LiV6O13 (space group C2/m, monoclinic); r2SCAN+U; ΔE_hull: 42 meV/atom; electronic DOS g(EF): 0.09 per eV per atom; band value of the electronic specific heat coefficient: 4.4 mJ/(mol K²); theoretical density: 3.84 g/cm3
ScMn6P4 (space group P-6m2, hexagonal); r2SCAN; ΔE_hull: 24 meV/atom; E_coh per atom: 4.10 eV/atom; electronic DOS g(EF): 0.41 per eV per atom; band value of the electronic specific heat coefficient: 10.6 mJ/(mol K²); theoretical density: 5.79 g/cm3